Compound	Space group	Method	Remark	Weiss temperature [K]
Ta-Fe-Ga compound TaFeGa	P$\bar{6}$2m	DFT (r2SCAN)	-	-1160
RaCrF$_{4}$ (radium chromium fluoride)	I4/mcm	r2SCAN+U	-	-0.90
Bi2IrTi6	P-62m	DFT (r2SCAN)	With all its spins parallel, the crystal lies 23 meV per spin above this order in r2SCAN, which is far less than in the model. So its spins don't follow the model, and none of these values can be relied on	-387
Ca$_{3}$Fe$_{2}$Mo$_{2}$O$_{12}$ (calcium iron molybdenum oxide)	P1	DFT (r2SCAN)	-	-208
Sr$_{4}$CoRe$_{2}$O$_{12}$ (strontium cobalt rhenium oxide)	R$\bar{3}$m	r2SCAN+U	-	-3.1
CrSi4O10	P-1	r2SCAN+U	-	29
Ba5Ru3O12	Pnma	DFT (r2SCAN)	With all its spins parallel, the crystal lies 29 meV per spin above this order in r2SCAN, which is far less than in the model. So its spins don't follow the model, and none of these values can be relied on	-261
TlGdSe$_{2}$ (thallium gadolinium selenide)	R$\bar{3}$m	r2SCAN+rVV10	-	-17
Ti$_{6}$CoGe$_{2}$ (titanium cobalt germanide)	P$\bar{6}$2m	DFT (r2SCAN)	With all its spins parallel, the crystal lies 7.2 meV per spin above this order in r2SCAN, which is far less than in the model. So its spins don't follow the model, and none of these values can be relied on	-164
Sr$_{2}$CoRuO$_{6}$ (strontium cobalt ruthenium oxide)	C2/m	DFT (r2SCAN)	-	-105
Ti$_{3}$O$_{5}$ (titanium oxide)	P2/c	r2SCAN+U	-	-95
RbCoFeF$_{6}$ (rubidium cobalt iron fluoride)	P$\bar{1}$	r2SCAN+U	-	-226
LaYIrO$_{6}$ (lanthanum yttrium iridium oxide)	P$\bar{3}$1c	DFT (r2SCAN)	-	-159
Mn-Zn compound MnZn$_{6}$	Fm$\bar{3}$m	DFT (r2SCAN)	-	-907
Cr$_{2}$AlB$_{2}$ MAB phase	-	DFT (r2SCAN)	With all its spins parallel, the crystal lies 4.6 meV per spin above this order in r2SCAN, which is far more than in the model. So its spins don't follow the model, and none of these values can be relied on	198
SrZnMnF$_{6}$ (strontium zinc manganese fluoride)	P312	r2SCAN+U	-	0.75
SnNbI6	C2/m	r2SCAN+rVV10	-	-20
CuHgPdO$_{4}$ (copper mercury palladium oxide)	Imma	r2SCAN+U	-	-6.9
RbURuO6	Imma	DFT (r2SCAN)	-	-493
La-Co-Zn compound La$_{12}$Co$_{6}$Zn	Im$\bar{3}$	DFT (r2SCAN)	-	193
ponomarevite (K$_{4}$Cu$_{4}$OCl$_{10}$)	-	r2SCAN+U	-	-53
SrYMnSe$_{4}$ (strontium yttrium manganese selenide)	P2$_{1}$/m	DFT (r2SCAN)	-	-303